{"formula": "KBa2TcO6", "sg": "P21/c", "xc": "r²SCAN", "O 2p electron count per atom (filled states)": 5.0, "occupied O 2p band center relative to the valence band maximum [eV]": -1.73}